Crystal  Space group  Functional  Result
hexagonal TaReSi (tantalum rhenium silicide)  P-62m  r²SCAN  single-crystal elastic constant C11 453 GPa; single-crystal elastic constant C12 187 GPa; single-crystal elastic constant C13 223 GPa; single-crystal elastic constant C33 332 GPa; single-crystal elastic constant C44 167 GPa
monoclinic La3Pt4Cu2 intermetallic  C2/m  r²SCAN  single-crystal elastic constant C11 122 GPa; single-crystal elastic constant C12 105 GPa; single-crystal elastic constant C13 78.3 GPa; single-crystal elastic constant C22 161 GPa; single-crystal elastic constant C23 99.9 GPa; single-crystal elastic constant C33 126 GPa
cubic Ni5S8 (nickel sulfide)  F-43m  r²SCAN  single-crystal elastic constant C11 136 GPa; single-crystal elastic constant C12 64.7 GPa; single-crystal elastic constant C44 39.4 GPa
triclinic Gd3Y5O12 (gadolinium yttrium oxide)  P1  r²SCAN  single-crystal elastic constant C11 239 GPa; single-crystal elastic constant C12 99.1 GPa; single-crystal elastic constant C13 99.1 GPa; single-crystal elastic constant C22 234 GPa; single-crystal elastic constant C23 104 GPa; single-crystal elastic constant C33 235 GPa
monoclinic NH4VO(PO4)·H2O  P2_1  r2SCAN+U+rVV10  single-crystal elastic constant C11 106 GPa; single-crystal elastic constant C12 21.5 GPa; single-crystal elastic constant C13 13.0 GPa; single-crystal elastic constant C22 94.3 GPa; single-crystal elastic constant C23 16.5 GPa; single-crystal elastic constant C33 9.0 GPa
tetragonal PdPt2Zn3 intermetallic  P4/mmm  r²SCAN  single-crystal elastic constant C11 302 GPa; single-crystal elastic constant C12 107 GPa; single-crystal elastic constant C13 158 GPa; single-crystal elastic constant C33 220 GPa; single-crystal elastic constant C44 87.5 GPa; single-crystal elastic constant C66 62.4 GPa
TiPtIn2  Cmcm  r²SCAN  single-crystal elastic constant C44 16.9 GPa; single-crystal elastic constant C55 77.3 GPa; single-crystal elastic constant C66 15.8 GPa
orthorhombic Sr3Ni2O5 (strontium nickel oxide)  Immm  r2SCAN+U  single-crystal elastic constant C11 185 GPa; single-crystal elastic constant C12 61.2 GPa; single-crystal elastic constant C13 61.4 GPa; single-crystal elastic constant C22 296 GPa; single-crystal elastic constant C23 65.2 GPa; single-crystal elastic constant C33 267 GPa
Zr5Sn3Si  P63/mcm  r²SCAN  single-crystal elastic constant C11 230 GPa; single-crystal elastic constant C12 71.5 GPa; single-crystal elastic constant C13 59.1 GPa; single-crystal elastic constant C33 213 GPa; single-crystal elastic constant C44 77.7 GPa
TbCo2Ge2  I4/mmm  r²SCAN  single-crystal elastic constant C11 213 GPa; single-crystal elastic constant C12 59.5 GPa; single-crystal elastic constant C13 90.7 GPa; single-crystal elastic constant C33 208 GPa; single-crystal elastic constant C44 82.2 GPa; single-crystal elastic constant C66 78.9 GPa
monoclinic Ni2PdBi4 intermetallic  C2/m  r²SCAN  single-crystal elastic constant C44 27.5 GPa; single-crystal elastic constant C55 28.4 GPa; single-crystal elastic constant C66 33.9 GPa; single-crystal elastic constant C15 -8.7 GPa; single-crystal elastic constant C25 -3.9 GPa; single-crystal elastic constant C35 0.3 GPa
monoclinic Mg2BN2Br  C2/c  r²SCAN  single-crystal elastic constant C46 -2.2 GPa
monoclinic AuAs2 (gold arsenide)  C2/c  r²SCAN  single-crystal elastic constant C46 -5.3 GPa
orthorhombic SrMgAuZn2 intermetallic  Imm2  r²SCAN  single-crystal elastic constant C44 28.8 GPa; single-crystal elastic constant C55 28.5 GPa; single-crystal elastic constant C66 24.5 GPa
tetragonal V2Ir3Ga intermetallic  P4/mmm  r²SCAN  single-crystal elastic constant C11 487 GPa; single-crystal elastic constant C12 98.4 GPa; single-crystal elastic constant C13 197 GPa; single-crystal elastic constant C33 378 GPa; single-crystal elastic constant C44 132 GPa; single-crystal elastic constant C66 89.0 GPa
monoclinic MgAl6O10 (magnesium aluminum oxide)  Cm  r²SCAN  single-crystal elastic constant C44 93.6 GPa; single-crystal elastic constant C55 86.4 GPa; single-crystal elastic constant C66 134 GPa; single-crystal elastic constant C15 34.6 GPa; single-crystal elastic constant C25 -37.8 GPa; single-crystal elastic constant C35 -5.9 GPa
monoclinic BaAg2SiSe2S2  C2  r2SCAN+rVV10  single-crystal elastic constant C11 89.2 GPa; single-crystal elastic constant C12 29.6 GPa; single-crystal elastic constant C13 36.6 GPa; single-crystal elastic constant C22 57.1 GPa; single-crystal elastic constant C23 32.6 GPa; single-crystal elastic constant C33 88.7 GPa
C7H7CuINO2  P21/c  r2SCAN+rVV10  single-crystal elastic constant C46 -1.2 GPa
La3BiPO  P21/m  r2SCAN+rVV10  single-crystal elastic constant C44 29.0 GPa; single-crystal elastic constant C55 22.4 GPa; single-crystal elastic constant C66 54.7 GPa; single-crystal elastic constant C15 -1.4 GPa; single-crystal elastic constant C25 -2.7 GPa; single-crystal elastic constant C35 -2.4 GPa
tetragonal CuAuSb (copper gold antimonide)  P4/nmm  r²SCAN  single-crystal elastic constant C11 127 GPa; single-crystal elastic constant C12 83.1 GPa; single-crystal elastic constant C13 87.2 GPa; single-crystal elastic constant C33 166 GPa; single-crystal elastic constant C44 21.9 GPa; single-crystal elastic constant C66 21.4 GPa
monoclinic FeNi4Cu2 intermetallic  C2/m  r²SCAN  single-crystal elastic constant C11 298 GPa; single-crystal elastic constant C12 177 GPa; single-crystal elastic constant C13 114 GPa; single-crystal elastic constant C22 251 GPa; single-crystal elastic constant C23 165 GPa; single-crystal elastic constant C33 298 GPa
cubic HfNbCr4 intermetallic  F-43m  r²SCAN  single-crystal elastic constant C11 317 GPa; single-crystal elastic constant C12 176 GPa; single-crystal elastic constant C44 88.7 GPa
Ce  Cmcm  r²SCAN  single-crystal elastic constant C11 77.2 GPa; single-crystal elastic constant C12 20.1 GPa; single-crystal elastic constant C13 8.6 GPa; single-crystal elastic constant C22 77.2 GPa; single-crystal elastic constant C23 39.2 GPa; single-crystal elastic constant C33 136 GPa
monoclinic Ca2Pt2In intermetallic  C2/c  r²SCAN  single-crystal elastic constant C44 27.1 GPa; single-crystal elastic constant C55 36.6 GPa; single-crystal elastic constant C66 33.9 GPa; single-crystal elastic constant C15 -14.8 GPa; single-crystal elastic constant C25 3.3 GPa; single-crystal elastic constant C35 -8.4 GPa